DFT results

[CAM-B3LYP] tetragonal RbKSe (P4/nmm): calculated direct band gap = 5.342 eV
[r2SCAN] monoclinic RbH5P2O8 (C2/c): average Rb Bader charge = 0.92 e, average H Bader charge = 0.67 e, average P Bader charge = 3.88 e, average O Bader charge = -1.50 e
[r²SCAN+U] tetragonal SrCdMnF6 (P4_2nm): formation energy relative to the convex hull = 71 meV atom⁻¹, theoretical density = 4.31 g/cm³
[r²SCAN+rVV10] triclinic C6H12BO4N2Br (P1): calculated minimum direct band gap = 4.49 eV
[vdW-DF-cx] monoclinic WMoSSe3 (P2_1/m), at 1.5 GPa: calculated bandgap = 0.75 eV
[r²SCAN shifted to the HSE06 gap] Ag3(PO4)2 (P1): calculated absorption onset relative to the band gap = 0.17 eV, E_onset (direct absorption, α = 10/μm) = 1.60 eV, α_dir(589 nm) = 61 per μm, η_max of an ideal 0.5 μm thick solar cell (direct transitions only) = 26.7 %
[r2SCAN] orthorhombic BaAl2 (Imma): imaginary part of the dielectric constant due to interband transitions at 3 eV = 19, imaginary part of the dielectric constant due to interband transitions at 5 eV = 3.4
[r2SCAN] Cs2KLa3Te6 (C2/m) (remark: doubtful): electron effective mass = 0.59 m₀
[r²SCAN+rVV10 shifted to the HSE06 gap] Fr2Tl3Cl5 (C2/m): static refractive index n(0) = 1.86, ε_∞ = 3.48, n(589 nm) = 1.92, long-wavelength birefringence = 0.047, Δn at 589 nm = 0.053, Abbe coefficient = 22
[r²SCAN and HSE06] FeAl2 (Fddd): static dielectric constant = 59.5
[r2SCAN] monoclinic Zn2MoO4(SeO3) (P2_1): per cent change in a-axis length for a unit-cell volume change of 1 per cent = 0.05, relative change in lattice constant b (%) for a volume expansion of 1% = 0.57, percentage change in lattice constant c for a volume change of 1% = 0.41
[r²SCAN+rVV10] CrSeS (P63mc), at 600 K: median MFP of heat-carrying phonons = 50 nm, median v_g (heat carriers) = 2.9 km s⁻¹, κ-weighted median phonon relaxation time = 12 ps
[r²SCAN+rVV10 and r²SCAN] trigonal GaSiAsTe (P3m1): Fröhlich polaron coupling constant for holes = 0.129, binding energy of the hole polaron = 3.8 meV, effective mass of the hole polaron = 0.24 m₀, mean polar LO phonon energy = 29 meV
[PBEsol] orthorhombic Ba2In2Se5 (Pbca), temperature: 300: 4ph share of the total scattering rate of heat-carrying phonons in a PBEsol phonon BTE calculation at 300 K = 7.0 %, phonon mean free path at 50% cumulative lattice thermal conductivity at 300 K (BTE, PBEsol) = 25.1 nm
[r2SCAN] tetragonal Sr2Pd4Ge3Si (P-4m2): shear modulus G = 35.2 GPa, Young's modulus (Y) = 93.8 GPa, Poisson ratio = 0.33, theoretical density = 7.22 g/cm³, hydrostatic bulk modulus = 92.7 GPa, universal anisotropy = 0.67
[r²SCAN with HSE06 band edges] orthorhombic Ca2Al2O5 (Fmmm), V_Al center, 8g site at (0.32, 0, 0): zero-phonon line for electron capture in charge state -2 = 3.14 eV, reorganisation energy λ for electron capture by a centre of charge -2 = 1.41 eV, average phonon energy for electron capture in charge state -2 = 59 meV, lower bound on the Huang–Rhys factor S for electron capture in charge state -2 = 24.1, classical barrier for nonradiative electron capture in the -2 charge state = 0.52 eV, PL peak position for radiative electron capture by the -2 charge state = 1.72 eV